{"formula": "NbGaSi", "sg": "Cmcm", "case": "face: (0 1 0)", "xc": "r2SCAN+rVV10", "surface energy of the lowest termination of (010) [J/m²]": 1.88}